{"compound": "tetragonal YZr4N4", "space_group": "I4/m", "method": "r2SCAN", "V_zz at the Y nucleus [×10²¹ V/m²]": 7.78, "asymmetry parameter η of the Y EFG tensor": 0.00, "V_zz at the Zr nucleus [×10²¹ V/m²]": 2.61, "asymmetry parameter η of the Zr EFG tensor": 0.71, "Zr quadrupolar coupling constant C_Q (absolute value) [MHz]": 11.1, "maximum zirconium nuclear quadrupole resonance (NQR) frequency [MHz]": 3.08}
{"compound": "monoclinic Ba2Ni3Fe8Sb2O22", "space_group": "C2/m", "method": "r2SCAN+U", "V_zz at the Ba nucleus [×10²¹ V/m²]": 0.87, "asymmetry parameter η of the Ba EFG tensor": 0.11, "Ba quadrupolar coupling constant C_Q (absolute value) [MHz]": 4.97, "maximum barium nuclear quadrupole resonance (NQR) frequency [MHz]": 2.49, "V_zz at the Sb nucleus [×10²¹ V/m²]": 3.20, "asymmetry parameter η of the Sb EFG tensor": 0.46}
{"compound": "tetragonal ZnRuSbO6", "space_group": "P4_2nm", "method": "r2SCAN", "per-axis rms displacement of Zn atoms from equilibrium at 0 K [Å]": 0.041, "per-axis rms displacement of Ru atoms from equilibrium at 0 K [Å]": 0.029, "per-axis rms displacement of Sb atoms from equilibrium at 0 K [Å]": 0.029, "per-axis rms displacement of O atoms from equilibrium at 0 K [Å]": 0.054}
{"compound": "orthorhombic Ge2ON2", "space_group": "Cmc2_1", "system": "at T = 600 K", "method": "r2SCAN", "frequency at 50% cumulative lattice thermal conductivity for 100 nm grains [cm⁻¹]": 107, "frequency at 90% cumulative lattice thermal conductivity for 100 nm grains [cm⁻¹]": 244}